formula & space group & functional & result \\
\hline
monoclinic CaZn₂Sn₂ & #11 & r²SCAN & electrons per atom (filled shells, Zn 3d) 10; band centre from the Fermi level (filled shells, Zn 3d) -8.04 eV; electrons per atom (filled shells, Sn 5s) 1.7; band centre from the Fermi level (filled shells, Sn 5s) -7.75 eV; electrons per atom (filled shells, Sn 5p) 3.7; band centre from the Fermi level (filled shells, Sn 5p) -3.10 eV \\
double perovskite Ca₂InTaO₆ & - & r²SCAN & electrons per atom (filled shells, O 2p) 5.1; band centre from the valence band top (filled shells, O 2p) -1.62 eV \\
triclinic BaCuP₂O₇ & #2 & r²SCAN & electrons per atom (filled shells, Ba 5p) 6.0; band centre from the valence band top (filled shells, Ba 5p) -10.55 eV; electrons per atom (filled shells, Cu 3d) 9.2; band centre from the valence band top (filled shells, Cu 3d) -1.68 eV; electrons per atom (filled shells, P 3p) 1.1; band centre from the valence band top (filled shells, P 3p) -5.69 eV \\
cubic VMoCr₂ & #225 & r²SCAN & electrons per atom (filled shells, V 3d) 3.8; band centre from the Fermi level (filled shells, V 3d) -1.62 eV; electrons per atom (filled shells, Mo 4d) 5.3; band centre from the Fermi level (filled shells, Mo 4d) -2.55 eV; electrons per atom (filled shells, Cr 3d) 5.2; band centre from the Fermi level (filled shells, Cr 3d) -1.78 eV \\
rhombohedral Y₃O₃S & #148 & r²SCAN & electrons per atom (filled shells, Y 4d) 1.3; band centre from the valence band top (filled shells, Y 4d) -4.85 eV; electrons per atom (filled shells, O 2p) 4.9; band centre from the valence band top (filled shells, O 2p) -5.12 eV; electrons per atom (filled shells, S 3p) 4.8; band centre from the valence band top (filled shells, S 3p) -4.07 eV \\
triclinic Ti₄O₇ & #1 & r2SCAN+U & electrons per atom (filled shells, Ti 3d) 2.0; band centre from the valence band top (filled shells, Ti 3d) -4.75 eV; electrons per atom (filled shells, O 2p) 4.9; band centre from the valence band top (filled shells, O 2p) -5.14 eV \\
Li4OsH6 & R-3c & r²SCAN & electrons per atom (filled shells, Os 5d) 7.6; band centre from the valence band top (filled shells, Os 5d) -1.07 eV; electrons per atom (filled shells, H 1s) 1.3; band centre from the valence band top (filled shells, H 1s) -3.36 eV \\
orthorhombic Bi₂CoO₃(SO₄) & #57 & r2SCAN+U+rVV10 & electrons per atom (filled shells, S 3p) 1.2; band centre from the valence band top (filled shells, S 3p) -7.08 eV; electrons per atom (filled shells, O 2p) 5.0; band centre from the valence band top (filled shells, O 2p) -3.43 eV \\
LiLa2WO6 & P21/c & r2SCAN+U & electrons per atom (filled shells, O 2p) 4.9; band centre from the valence band top (filled shells, O 2p) -4.16 eV \\
LiEu(SO4)2 & P-4n2 & r²SCAN & electrons per atom (filled shells, O 2p) 4.8; band centre from the valence band top (filled shells, O 2p) -2.73 eV \\
Sc3Pt3Al2 & P63/mcm & r²SCAN & electrons per atom (filled shells, Sc 3d) 1.8; band centre from the Fermi level (filled shells, Sc 3d) -2.43 eV; electrons per atom (filled shells, Pt 5d) 9.0; band centre from the Fermi level (filled shells, Pt 5d) -3.94 eV; electrons per atom (filled shells, Al 3p) 2.4; band centre from the Fermi level (filled shells, Al 3p) -3.90 eV \\
triclinic KC₂O₂N₅ & #2 & r²SCAN & electrons per atom (filled shells, N 2p) 2.9; band centre from the valence band top (filled shells, N 2p) -4.76 eV \\
triclinic C₂₆H₂₄Cd₂N₆O₁₄ & #2 & r2SCAN+rVV10 & electrons per atom (filled shells, C 2p) 2.6; band centre from the valence band top (filled shells, C 2p) -4.97 eV; electrons per atom (filled shells, O 2p) 4.7; band centre from the valence band top (filled shells, O 2p) -3.39 eV \\
tetragonal Ir₂HfGa & #139 & r²SCAN & electrons per atom (filled shells, Ir 5d) 8.0; band centre from the Fermi level (filled shells, Ir 5d) -3.14 eV; electrons per atom (filled shells, Hf 5d) 3.0; band centre from the Fermi level (filled shells, Hf 5d) -3.63 eV; electrons per atom (filled shells, Ga 4s) 1.1; band centre from the Fermi level (filled shells, Ga 4s) -7.73 eV \\
orthorhombic ZrCo₂Ga₃ & #63 & r²SCAN & electrons per atom (filled shells, Ga 4p) 2.3; band centre from the Fermi level (filled shells, Ga 4p) -3.89 eV \\
monoclinic C₂₁H₁₅BrO & #9 & r2SCAN+rVV10 & electrons per atom (filled shells, Br 4p) 5.0; band centre from the valence band top (filled shells, Br 4p) -2.46 eV \\
triclinic SrC₂O₄·H₂O & #2 & r²SCAN & electrons per atom (filled shells, H 1s) 0.4; band centre from the valence band top (filled shells, H 1s) -6.81 eV; electrons per atom (filled shells, C 2p) 1.8; band centre from the valence band top (filled shells, C 2p) -6.00 eV; electrons per atom (filled shells, O 2p) 4.8; band centre from the valence band top (filled shells, O 2p) -3.05 eV \\
rhombohedral Cs₈Au₃Br₄F & #166 & r2SCAN+rVV10 & electrons per atom (filled shells, Cs 5p) 6.0; band centre from the valence band top (filled shells, Cs 5p) -7.33 eV; electrons per atom (filled shells, Au 5d) 10; band centre from the valence band top (filled shells, Au 5d) -1.20 eV; electrons per atom (filled shells, Br 4p) 5.8; band centre from the valence band top (filled shells, Br 4p) -1.31 eV \\
GaTaO4 & C2/m & r²SCAN & electrons per atom (filled shells, O 2p) 4.9; band centre from the valence band top (filled shells, O 2p) -2.21 eV \\
orthorhombic Cs₂UF₈ & #44 & r²SCAN & electrons per atom (filled shells, F 2p) 5.4; band centre from the valence band top (filled shells, F 2p) -1.28 eV \\
Tb3Os & Pnma & r²SCAN & electrons per atom (filled shells, Tb 5d) 2.1; band centre from the Fermi level (filled shells, Tb 5d) -1.80 eV; electrons per atom (filled shells, Os 5d) 7.2; band centre from the Fermi level (filled shells, Os 5d) -2.14 eV \\
tetragonal V₅Mo₄Mn & #123 & r²SCAN & electrons per atom (filled shells, V 3d) 3.9; band centre from the Fermi level (filled shells, V 3d) -1.67 eV; electrons per atom (filled shells, Mo 4d) 5.4; band centre from the Fermi level (filled shells, Mo 4d) -2.19 eV; electrons per atom (filled shells, Mn 3d) 5.7; band centre from the Fermi level (filled shells, Mn 3d) -2.36 eV \\
monoclinic Rb₂KCmF₆ & #14 & r²SCAN & electrons per atom (filled shells, Rb 4p) 6.0; band centre from the valence band top (filled shells, Rb 4p) -9.47 eV; electrons per atom (filled shells, K 3p) 6.0; band centre from the valence band top (filled shells, K 3p) -11.64 eV; electrons per atom (filled shells, Cm 6d) 1.0; band centre from the valence band top (filled shells, Cm 6d) -3.75 eV \\
orthorhombic Tl₂PtS₂ & #55 & r²SCAN & electrons per atom (filled shells, Tl 6s) 1.8; band centre from the valence band top (filled shells, Tl 6s) -5.62 eV; electrons per atom (filled shells, Tl 6p) 1.0; electrons per atom (filled shells, Pt 5d) 8.6; band centre from the valence band top (filled shells, Pt 5d) -3.58 eV; electrons per atom (filled shells, S 3p) 4.5 \\